First-principles data

- tetragonal MgBeGe₂As₄ [I4̄, tetragonal]: GGA-PBEsol (remark: doubtful) average high-frequency dielectric constant 13.51, n_avg (long-wavelength limit, mean over directions) 3.676
- tetragonal Fr₂AsOCl₄F [I4mm, tetragonal]: r²SCAN average high-frequency dielectric constant 2.679, n_avg (long-wavelength limit, mean over directions) 1.637, birefringence Δn (ne − no) -0.072
- triclinic InGaAs₂O₈ [P1̄, triclinic]: GGA-PBEsol (remark: doubtful) average high-frequency dielectric constant 4.987, n_avg (long-wavelength limit, mean over directions) 2.233
- rhombohedral Sr₂BiTaO₆ [R3̄, rhombohedral]: SG4 average high-frequency dielectric constant 5.506, n_avg (long-wavelength limit, mean over directions) 2.347, birefringence Δn (ne − no) -0.039
- monoclinic Cs₃RbAu₂Bi₂ [Pm, monoclinic]: EV93 (remark: doubtful) average high-frequency dielectric constant 7.490, n_avg (long-wavelength limit, mean over directions) 2.737
- K2AgRhH6 [P-3m1]: GGA-PBEsol average high-frequency dielectric constant 3.789, n_avg (long-wavelength limit, mean over directions) 1.946
- rhombohedral RbCd₂BO₃Cl₂ [R32, rhombohedral]: r²SCAN average high-frequency dielectric constant 2.400, n_avg (long-wavelength limit, mean over directions) 1.549, birefringence Δn (ne − no) -0.003
- monoclinic Pb₄Cd₂S₃Se₃ [C2/m, monoclinic]: GGA-PBEsol (remark: doubtful) average high-frequency dielectric constant 16.44, n_avg (long-wavelength limit, mean over directions) 4.055
- HgBiSbF8 [Cm]: r²SCAN average high-frequency dielectric constant 3.002, n_avg (long-wavelength limit, mean over directions) 1.733
- tetragonal Fr₅HBr₄ [I4/m, tetragonal]: GGA-PBEsol average high-frequency dielectric constant 2.883, n_avg (long-wavelength limit, mean over directions) 1.698, birefringence Δn (ne − no) -0.005
- NaGeH3 [P21/m]: r2SCAN+D3(BJ)-ATM average high-frequency dielectric constant 3.939, n_avg (long-wavelength limit, mean over directions) 1.985
- Sr2CaB2O6 [C2/m]: r2SCAN+D4 average high-frequency dielectric constant 3.045, n_avg (long-wavelength limit, mean over directions) 1.745
- Sr2CaSbBr2Cl [P4/mmm]: GGA-PBEsol average high-frequency dielectric constant 4.945, n_avg (long-wavelength limit, mean over directions) 2.224
- monoclinic zinc tungstate, uniaxial strain ε = +1.2% along [001]: r2SCAN+D3(BJ) average high-frequency dielectric constant 4.913, n_avg (long-wavelength limit, mean over directions) 2.216; vs observed: unstrained ZnWO4 (P2/c): refractive index 2.2
- tetragonal MgBeSe₂ [I4̄2d, tetragonal]: r²SCAN average high-frequency dielectric constant 4.940, n_avg (long-wavelength limit, mean over directions) 2.223, birefringence Δn (ne − no) -0.007
- tetragonal Ga₂GeSe [I4̄2d, tetragonal]: r2SCAN+D3(BJ) (remark: doubtful) average high-frequency dielectric constant 12.07, n_avg (long-wavelength limit, mean over directions) 3.475